First-principles data

BaSrPtGe (R3m) | SCAN | unit cell volume (hexagonal axes): 426.1 Å³ | number of formula units Z: 3
AlB$_{4}$As$_{5}$ (R3m) | PET-MAD-S 1.6 (machine-learned potential) | unit cell volume (hexagonal axes): 460.2 Å³ | number of atoms in the cell: 30
Si$_{2}$O(BO$_{3}$)$_{2}$ (P321) | r²SCAN | unit cell volume: 507.9 Å³ | number of formula units Z: 3
MgZrO$_{3}$ (R3c) | HSE | unit cell volume (hexagonal axes, Z = 6): 343.3 Å³
ilmenite-type LiNbO$_{3}$ (R-3) | MACE-MPA-0 (machine-learned potential) | unit cell volume (hexagonal axes): 352.5 Å³ | number of atoms in the cell: 30
K$_{2}$Ag$_{3}$I$_{5}$ (P3m1) | r²SCAN+rVV10 | unit cell volume: 379.3 Å³ | number of atoms in the cell: 10
HgYOSe (C2) | GGA-PBEsol | unit cell volume: 329.6 Å³ | number of formula units Z: 4
CuZn$_{2}$AlTe$_{4}$ (I-42m) | PET-OMat-S (machine-learned potential) | unit cell volume (16 atoms): 459.9 Å³ | volume per atom: 28.74 Å³
FeAl2 (Fmmm) | HSE | unit cell volume: 376.0 Å³ | number of atoms in the cell: 24 | volume per atom: 15.67 Å³
PbBiCu$_{4}$FeS$_{6}$ (Pmc2$_{1}$) | r²SCAN | unit cell volume (Z = 2): 500.8 Å³ | volume per atom: 19.26 Å³
KRb₂BP₂ (I4/mmm) | PET-OMat-S (machine-learned potential) | unit cell volume: 442.0 Å³ | number of atoms in the cell: 12
LuTiTaO$_{6}$ (P-31c) | SevenNet-0 (machine-learned potential) | unit cell volume: 220.5 Å³ | number of formula units Z: 2 | volume per atom: 12.25 Å³
ScPd$_{4}$ZnGa$_{2}$ (P4/mmm) | HSE | unit cell volume: 121.6 Å³ | number of atoms in the cell: 8
Cd$_{7}$S$_{3}$SeTe$_{3}$ (R3m) | r²SCAN | unit cell volume (hexagonal axes, Z = 3): 1255 Å³
MgCdHg$_{2}$S$_{4}$ (Pmm2) | GGA-PBEsol | unit cell volume: 196.2 Å³ | number of atoms in the cell: 8
Sr$_{5}$Cu$_{2}$In (I4/mcm) | r²SCAN | unit cell volume (Z = 4): 1118 Å³ | volume per atom: 34.94 Å³
Sc$_{3}$AlO (Pm-3m) | GGA-PBE | unit cell volume: 84.50 Å³ | number of atoms in the cell: 5
Zr$_{2}$CAs (P6$_{3}$/mmc) | SevenNet-l3i5 (machine-learned potential) | unit cell volume: 132.2 Å³ | number of atoms in the cell: 8
InGa$_{3}$P$_{2}$Sb$_{2}$ (Fmm2) | PBE+D3(BJ) | unit cell volume: 827.2 Å³ | number of formula units Z: 4 | volume per atom: 25.85 Å³
HgTa$_{4}$S$_{8}$ (P6$_{3}$/mmc) | r²SCAN | unit cell volume: 532.5 Å³ | number of atoms in the cell: 26
In$_{2}$Ga$_{5}$P$_{5}$Sb$_{2}$ (R3m) | r²SCAN | unit cell volume (hexagonal axes): 1015 Å³ | number of atoms in the cell: 42
FeNi$_{2}$ (I4/mmm) | GGA-PBEsol | unit cell volume (Z = 2): 63.87 Å³
Rb (Im-3m) | GGA-PBE | unit cell volume (2 atoms): 182.1 Å³
NbTa$_{2}$W$_{3}$ (Amm2) | r²SCAN | unit cell volume: 201.5 Å³ | number of formula units Z: 2 | volume per atom: 16.79 Å³